Computed values

## orthorhombic Fe6GaB2 (space group Immm), F_i
DFT (r2SCAN) results
Eb of one added F atom: 0.29 eV
partial atomic volume of a single added F atom: 13.9 Å^3
change in the cell's net magnetic moment due to a single fluorine interstitial: 1.31 μ_B